According to r2SCAN with HSE06 band edges, Ce_Ac in tetragonal Ac1 F1 S1 (P4/nmm, No. 129) has a zero phonon line (electron capture at charge +1) of 2.01 eV, a relaxation energy (electron capture at charge +1) of 0.56 eV, a mean phonon energy (electron capture at charge +1) of 32 meV, a lower bound on the Huang Rhys factor (electron capture at charge +1) of 17.4, a classical barrier to nonradiative capture (electron capture at charge +1) of 0.92 eV and an emission peak if radiative (electron capture at charge +1) of 1.44 eV.
At the r2SCAN with HSE06 band edges level, F_Se in monoclinic ordered AgAlSe0.5S1.5 (C2, No. 5) shows a zero phonon line (hole capture at charge -1) of 1.71 eV, a relaxation energy (hole capture at charge -1) of 0.63 eV, a mean phonon energy (hole capture at charge -1) of 25 meV, a lower bound on the Huang Rhys factor (hole capture at charge -1) of 24.9, a classical barrier to nonradiative capture (hole capture at charge -1) of 0.46 eV and an emission peak if radiative (hole capture at charge -1) of 1.08 eV.
According to DD-RSH-CAM, interstitial Co in monoclinic As2Se3 (P21/c) has a zero phonon line (hole capture at charge 0) of 1.88 eV, a relaxation energy (hole capture at charge 0) of 1.27 eV, an emission peak if radiative (hole capture at charge 0) of 0.61 eV and an emission width at 300 K (hole capture at charge 0) of 0.61 eV.
At the r2SCAN with HSE06 band edges level, Ta vacancy in Ag2Ta4O11 (R-3c) (site 6b at 0 0 0) shows a zero phonon line (electron capture at charge -4) of 2.56 eV, a relaxation energy (electron capture at charge -4) of 0.81 eV, a mean phonon energy (electron capture at charge -4) of 64 meV, a lower bound on the Huang Rhys factor (electron capture at charge -4) of 12.6, a classical barrier to nonradiative capture (electron capture at charge -4) of 0.95 eV and an emission peak if radiative (electron capture at charge -4) of 1.75 eV.